Simulation summary

Crystal; Space group; Theory; Result
orthorhombic ordered Sr0.375Ca0.625; Cmmm; DFT (r2SCAN); "plasma frequency 3.11 eV; rms Fermi velocity 3.85 ×10⁵ m/s; resistivity times mean free path 21.7 ×10⁻¹⁶ Ω m²; lowest plasma frequency 2.98 eV; highest plasma frequency 3.20 eV; resistivity times mean free path along best axis 20.8 ×10⁻¹⁶ Ω m²"
Nb2Rh9Ga; P4/mmm; DFT (r2SCAN); "plasma frequency 4.86 eV; rms Fermi velocity 4.58 ×10⁵ m/s; resistivity times mean free path 10.0 ×10⁻¹⁶ Ω m²; lowest plasma frequency 4.09 eV; highest plasma frequency 5.20 eV; resistivity times mean free path along best axis 8.92 ×10⁻¹⁶ Ω m²"
LiBa3PtO6; R-3c; DFT (r2SCAN); "plasma frequency 0.88 eV; rms Fermi velocity 0.83 ×10⁵ m/s; resistivity times mean free path 59.4 ×10⁻¹⁶ Ω m²; lowest plasma frequency 0.64 eV; highest plasma frequency 1.22 eV; resistivity times mean free path along best axis 33.7 ×10⁻¹⁶ Ω m²"
Sc2PdZn5; Cmcm; DFT (r2SCAN); "plasma frequency 4.19 eV; rms Fermi velocity 5.27 ×10⁵ m/s; resistivity times mean free path 15.6 ×10⁻¹⁶ Ω m²; lowest plasma frequency 3.32 eV; highest plasma frequency 5.27 eV; resistivity times mean free path along best axis 10.4 ×10⁻¹⁶ Ω m²"
Sc3As2Te; I4/mmm; DFT (r2SCAN); "plasma frequency 3.84 eV; rms Fermi velocity 6.33 ×10⁵ m/s; resistivity times mean free path 21.5 ×10⁻¹⁶ Ω m²; lowest plasma frequency 3.72 eV; highest plasma frequency 3.90 eV; resistivity times mean free path along best axis 20.6 ×10⁻¹⁶ Ω m²"
monoclinic YSc4Rh2; P21/m; DFT (r2SCAN); "plasma frequency 2.04 eV; rms Fermi velocity 1.93 ×10⁵ m/s; resistivity times mean free path 25.0 ×10⁻¹⁶ Ω m²; lowest plasma frequency 1.86 eV; highest plasma frequency 2.26 eV; resistivity times mean free path along best axis 21.1 ×10⁻¹⁶ Ω m²"
Ca2FeIr3Si4; P-4m2; DFT (r2SCAN); "plasma frequency 2.99 eV; rms Fermi velocity 3.30 ×10⁵ m/s; resistivity times mean free path 19.5 ×10⁻¹⁶ Ω m²; lowest plasma frequency 1.52 eV; highest plasma frequency 3.50 eV; resistivity times mean free path along best axis 14.5 ×10⁻¹⁶ Ω m²"
orthorhombic Y4MgS2; Cmcm; r2SCAN+rVV10; "plasma frequency 2.20 eV; rms Fermi velocity 2.75 ×10⁵ m/s; resistivity times mean free path 30.5 ×10⁻¹⁶ Ω m²; lowest plasma frequency 1.56 eV; highest plasma frequency 2.81 eV; resistivity times mean free path along best axis 20.0 ×10⁻¹⁶ Ω m²"
orthorhombic YRhPt; Imma; DFT (r2SCAN); "plasma frequency 4.10 eV; rms Fermi velocity 3.90 ×10⁵ m/s; resistivity times mean free path 12.6 ×10⁻¹⁶ Ω m²; lowest plasma frequency 3.81 eV; highest plasma frequency 4.35 eV; resistivity times mean free path along best axis 11.9 ×10⁻¹⁶ Ω m²"
tetragonal Ca2Ni3IrGe4; P-4m2; DFT (r2SCAN); "plasma frequency 4.32 eV; rms Fermi velocity 5.51 ×10⁵ m/s; resistivity times mean free path 15.2 ×10⁻¹⁶ Ω m²; lowest plasma frequency 2.51 eV; highest plasma frequency 4.98 eV; resistivity times mean free path along best axis 11.2 ×10⁻¹⁶ Ω m²"
orthorhombic K3Li2F6; Fmmm; DFT (r2SCAN); "plasma frequency 1.60 eV; rms Fermi velocity 2.16 ×10⁵ m/s; resistivity times mean free path 50.3 ×10⁻¹⁶ Ω m²; lowest plasma frequency 0.06 eV; highest plasma frequency 2.76 eV; resistivity times mean free path along best axis 17.0 ×10⁻¹⁶ Ω m²"
Ta2WCr; Fm-3m; DFT (r2SCAN); "plasma frequency 5.76 eV; rms Fermi velocity 4.79 ×10⁵ m/s; resistivity times mean free path 7.85 ×10⁻¹⁶ Ω m²"
tetragonal HfCr2Pt9; P4/mmm; DFT (r2SCAN); "plasma frequency 4.10 eV; rms Fermi velocity 3.16 ×10⁵ m/s; resistivity times mean free path 11.3 ×10⁻¹⁶ Ω m²; lowest plasma frequency 3.43 eV; highest plasma frequency 4.39 eV; resistivity times mean free path along best axis 9.73 ×10⁻¹⁶ Ω m²"
rhombohedral Ba3Sr3NbO8; R-3m; DFT (r2SCAN); "plasma frequency 1.23 eV; rms Fermi velocity 2.24 ×10⁵ m/s; resistivity times mean free path 76.6 ×10⁻¹⁶ Ω m²; lowest plasma frequency 0.86 eV; highest plasma frequency 1.38 eV; resistivity times mean free path along best axis 62.8 ×10⁻¹⁶ Ω m²"
ZrTaGa; Ima2; DFT (r2SCAN); "plasma frequency 3.11 eV; rms Fermi velocity 4.05 ×10⁵ m/s; resistivity times mean free path 22.1 ×10⁻¹⁶ Ω m²; lowest plasma frequency 2.68 eV; highest plasma frequency 3.78 eV; resistivity times mean free path along best axis 15.0 ×10⁻¹⁶ Ω m²"
tetragonal SmCuP2; I4/mmm; DFT (r2SCAN); "plasma frequency 5.01 eV; rms Fermi velocity 9.63 ×10⁵ m/s; resistivity times mean free path 20.6 ×10⁻¹⁶ Ω m²; lowest plasma frequency 1.27 eV; highest plasma frequency 6.07 eV; resistivity times mean free path along best axis 14.1 ×10⁻¹⁶ Ω m²"
HfMnAl2; Cmcm; DFT (r2SCAN); "plasma frequency 3.21 eV; rms Fermi velocity 5.09 ×10⁵ m/s; resistivity times mean free path 26.2 ×10⁻¹⁶ Ω m²; lowest plasma frequency 2.74 eV; highest plasma frequency 3.62 eV; resistivity times mean free path along best axis 21.4 ×10⁻¹⁶ Ω m²"
tetragonal Cu5Ag4; I4/mmm; DFT (r2SCAN); "plasma frequency 8.45 eV; rms Fermi velocity 11.6 ×10⁵ m/s; resistivity times mean free path 8.26 ×10⁻¹⁶ Ω m²; lowest plasma frequency 8.39 eV; highest plasma frequency 8.48 eV; resistivity times mean free path along best axis 7.87 ×10⁻¹⁶ Ω m²"
monoclinic AuAlTe; C2/m; r2SCAN+rVV10; "plasma frequency 1.54 eV; rms Fermi velocity 5.23 ×10⁵ m/s; resistivity times mean free path 115 ×10⁻¹⁶ Ω m²; lowest plasma frequency 1.33 eV; highest plasma frequency 1.67 eV; resistivity times mean free path along best axis 104 ×10⁻¹⁶ Ω m²"
orthorhombic La4AlSbN; Cmcm; r2SCAN+rVV10; "plasma frequency 1.86 eV; rms Fermi velocity 2.32 ×10⁵ m/s; resistivity times mean free path 35.8 ×10⁻¹⁶ Ω m²; lowest plasma frequency 1.71 eV; highest plasma frequency 2.01 eV; resistivity times mean free path along best axis 29.6 ×10⁻¹⁶ Ω m²"
rhombohedral Mg3Pd4Bi; R-3m; DFT (r2SCAN); "plasma frequency 4.90 eV; rms Fermi velocity 7.32 ×10⁵ m/s; resistivity times mean free path 16.0 ×10⁻¹⁶ Ω m²; lowest plasma frequency 4.29 eV; highest plasma frequency 5.18 eV; resistivity times mean free path along best axis 14.5 ×10⁻¹⁶ Ω m²"
orthorhombic SrAu2Al; Pnma; DFT (r2SCAN); "plasma frequency 3.58 eV; rms Fermi velocity 5.45 ×10⁵ m/s; resistivity times mean free path 22.2 ×10⁻¹⁶ Ω m²; lowest plasma frequency 3.13 eV; highest plasma frequency 4.25 eV; resistivity times mean free path along best axis 15.6 ×10⁻¹⁶ Ω m²"
tetragonal Mg3Au2Ge; P4/mmm; DFT (r2SCAN); "plasma frequency 8.56 eV; rms Fermi velocity 13.4 ×10⁵ m/s; resistivity times mean free path 9.40 ×10⁻¹⁶ Ω m²; lowest plasma frequency 8.06 eV; highest plasma frequency 8.81 eV; resistivity times mean free path along best axis 8.95 ×10⁻¹⁶ Ω m²"
tetragonal Mg2Au2In; P4/mbm; DFT (r2SCAN); "plasma frequency 6.86 eV; rms Fermi velocity 11.4 ×10⁵ m/s; resistivity times mean free path 12.5 ×10⁻¹⁶ Ω m²; lowest plasma frequency 6.72 eV; highest plasma frequency 7.13 eV; resistivity times mean free path along best axis 11.5 ×10⁻¹⁶ Ω m²"
Sc4MgPdAl2; R-3m; DFT (r2SCAN); "plasma frequency 2.60 eV; rms Fermi velocity 3.48 ×10⁵ m/s; resistivity times mean free path 26.5 ×10⁻¹⁶ Ω m²; lowest plasma frequency 2.54 eV; highest plasma frequency 2.70 eV; resistivity times mean free path along best axis 25.0 ×10⁻¹⁶ Ω m²"
LaY14In; Amm2; DFT (r2SCAN); "plasma frequency 1.08 eV; rms Fermi velocity 1.26 ×10⁵ m/s; resistivity times mean free path 58.8 ×10⁻¹⁶ Ω m²; lowest plasma frequency 1.02 eV; highest plasma frequency 1.14 eV; resistivity times mean free path along best axis 52.6 ×10⁻¹⁶ Ω m²"
V3Rh2; I4/mmm; DFT (r2SCAN); "plasma frequency 4.25 eV; rms Fermi velocity 2.89 ×10⁵ m/s; resistivity times mean free path 8.84 ×10⁻¹⁶ Ω m²; lowest plasma frequency 3.23 eV; highest plasma frequency 4.68 eV; resistivity times mean free path along best axis 7.65 ×10⁻¹⁶ Ω m²"
hexagonal Ni2TiGa; P63/mmc; DFT (r2SCAN); "plasma frequency 3.41 eV; rms Fermi velocity 4.52 ×10⁵ m/s; resistivity times mean free path 19.7 ×10⁻¹⁶ Ω m²; lowest plasma frequency 2.21 eV; highest plasma frequency 5.02 eV; resistivity times mean free path along best axis 9.39 ×10⁻¹⁶ Ω m²"
Ti2NiP2; P63/mmc; DFT (r2SCAN); "plasma frequency 2.22 eV; rms Fermi velocity 2.86 ×10⁵ m/s; resistivity times mean free path 35.3 ×10⁻¹⁶ Ω m²; lowest plasma frequency 2.18 eV; highest plasma frequency 2.31 eV; resistivity times mean free path along best axis 35.1 ×10⁻¹⁶ Ω m²"
rhombohedral Y2MgP; R-3m; r2SCAN+rVV10; "plasma frequency 2.74 eV; rms Fermi velocity 3.66 ×10⁵ m/s; resistivity times mean free path 26.3 ×10⁻¹⁶ Ω m²; lowest plasma frequency 1.84 eV; highest plasma frequency 3.09 eV; resistivity times mean free path along best axis 21.4 ×10⁻¹⁶ Ω m²"
PrCuSn; P63/mmc; DFT (r2SCAN); "plasma frequency 2.66 eV; rms Fermi velocity 5.30 ×10⁵ m/s; resistivity times mean free path 40.7 ×10⁻¹⁶ Ω m²; lowest plasma frequency 1.76 eV; highest plasma frequency 3.01 eV; resistivity times mean free path along best axis 33.3 ×10⁻¹⁶ Ω m²"
orthorhombic NiPd3Ge2; Ibam; DFT (r2SCAN); "plasma frequency 3.07 eV; rms Fermi velocity 5.73 ×10⁵ m/s; resistivity times mean free path 31.9 ×10⁻¹⁶ Ω m²; lowest plasma frequency 2.89 eV; highest plasma frequency 3.23 eV; resistivity times mean free path along best axis 28.4 ×10⁻¹⁶ Ω m²"